First-principles data

Pnma GdAlO3(100) on Fm-3m BaTe(100); r2SCAN+rVV10 with HSE06 band edges (remark: 4f levels left out); valence band offset (film relative to the substrate): -2.80 eV; conduction band offset (film relative to the substrate): 2.00 eV